{"formula": "Fe2K3Cl8", "sg": "P-1", "xc": "r2SCAN+U+rVV10", "energy above the convex hull [meV per atom]": 45, "density of states at the Fermi level [per eV per atom]": 0.74, "unenhanced Sommerfeld coefficient γ [mJ/(mol K²)]": 22.6, "ρ [g/cc]": 2.34}
{"formula": "RuNbTa2", "sg": "Fm-3m", "xc": "GGA-PBEsol", "lowest ω_opt(Γ) (< 0 if imaginary) [cm^-1]": 159.0, "mean linear expansion coefficient α at 300 K [ppm/K]": 5.991, "Grüneisen parameter at 300 K": 1.760, "constant-pressure heat capacity at 300 K [J/(mol K)]": 96.80, "S at 298.15 K [J/(mol K)]": 131.08}
{"formula": "AlMoTiHf", "sg": "P4mm", "xc": "r²SCAN", "energy above the convex hull [meV per atom]": 14, "E_coh [eV atom⁻¹]": 5.39, "density of states at the Fermi level [per eV per atom]": 0.54, "unenhanced Sommerfeld coefficient γ [mJ/(mol K²)]": 5.12, "ρ [g/cc]": 8.35, "formation energy with SOC [eV atom⁻¹]": -0.329}
{"formula": "Mn7B3", "sg": "P63mc", "xc": "r²SCAN", "energy above the convex hull [meV per atom]": 105, "E_coh [eV atom⁻¹]": 4.29, "density of states at the Fermi level [per eV per atom]": 0.52, "unenhanced Sommerfeld coefficient γ [mJ/(mol K²)]": 12.4, "ρ [g/cc]": 6.62}